Simulation summary

r2SCAN+U gives Y<sub>2</sub>CuFeO<sub>6</sub> (P2<sub>1</sub>/c) an electron density of states mass of 5.0 m_e, an effective density of conduction states at 300 K of 2.8e+20 per cm³, a distance to the next conduction band of its spin of 0.00 eV, a distance to the conduction bottom of the other spin of 1.47 eV, a hole mass of 1.2 m_e and a hole density of states mass of 0.85 m_e.